DFT results

Compound & Space group & System & Theory & Remark & Result \\
\hline
Zr$_5$As$_3$S & P6$_3$/mcm & - & r2SCAN & - & average Bader volume of Zr 15.2 Å³; average Bader volume of As 24.2 Å³; average Bader volume of S 18.3 Å³ \\
Sc$_4$Ir$_7$Ge$_6$ & Im$\bar{3}$m & - & PBEsol & - & ρ(300 K) 53 μΩ cm \\
Cd$_2$HgZnTe$_4$ & P3m1 & - & Stillinger-Weber (force field) & - & lowest zone-center optical phonon frequency (negative if imaginary) 31.13 1/cm \\
HfTi$_4$Mn & C2/m & (001) plane strained biaxially by -1.2% & r2SCAN & - & lowest zone-center optical phonon frequency (negative if imaginary) 112.5 1/cm \\
Hf4Mn & Ibam & +1% biaxial strain in the (001) plane & AM05 & doubtful: the smearing may have much effect on the result & DOS near E$_F$ (about ±0.2 eV) 1.281 states/eV per atom; DOS spin polarization near E$_F$ -1.75 %; largest local magnetic moment (spin contribution) 0.454 μ_B \\
indium(II) sulfide (InS) & P6$_3$/mmc & - & r²SCAN+rVV10 & - & electron occupation of the 5s subshell per indium atom 1.1; occupied In 5s band center relative to the valence band maximum -5.72 eV; electron occupation of the 5p subshell per indium atom 1.6; electron occupation of the 3p subshell per sulfur atom 4.6; occupied S 3p band center relative to the valence band maximum -2.96 eV \\
TiPdSi & Pnma & - & r2SCAN & - & bulk modulus 179 GPa \\
Ta$_{15}$NbW$_{16}$O$_{87}$Te & R3m & - & HSE06 & - & calculated E$_g$ (with SOC) 2.00 eV \\
europium chlorapatite (Eu$_5$(PO$_4$)$_3$Cl) & - & - & r2SCAN & - & ⟨q$_{Bader}$⟩(Eu) 1.65 e; ⟨q$_{Bader}$⟩(P) 3.86 e; ⟨q$_{Bader}$⟩(O) -1.58 e; ⟨q$_{Bader}$⟩(Cl) -0.82 e \\
SrGaP & P3m1 & - & BEEF-vdW & without LO-TO splitting & top zone-centre optical mode 241 1/cm \\
Na$_2$NpTaN$_4$ & P2/m & - & r2SCAN & - & CBM effective mass 1.50 m_e \\
Mg$_2$ZrTi & P4mm & - & r2SCAN & - & ħω_p 3.71 eV; Fermi velocity v$_F$ (rms) 4.58 ×10⁵ m/s; ρλ 19.0 ×10⁻¹⁶ Ω m²; lowest Drude plasma frequency 2.81 eV; maximum plasma frequency 4.08 eV; ρλ product along the best axis 15.1 ×10⁻¹⁶ Ω m² \\
orthorhombic Si$_2$N$_2$O(110) covered by orthorhombic Mo$_2$C(010) & - & - & r²SCAN+rVV10 & - & shortest nearest-neighbor distance across the interface 1.85 Å; interface dipole potential step ΔV -0.0366 eV \\
VCl3 & P-1 & - & r²SCAN+U+rVV10 & - & bulk modulus 21 GPa \\
Ni$_9$O$_{10}$ & P$\bar{1}$ & at 600 kelvin & r²SCAN+U & - & lattice thermal conductivity along the a axis within a single 100 nm grain 4.7 W m⁻¹ K⁻¹; intragranular κ$_{lat}$ along the b axis (grain size 100 nm) 4.8 W m⁻¹ K⁻¹; κ$_L$ along c in a single 100 nm grain 3.9 W m⁻¹ K⁻¹ \\
germanium disulphide (GeS$_2$) & P4$_2$/nmc & uniaxial [001] strain of +2% & HSE06+D3 & - & calculated lowest direct bandgap 2.667 eV \\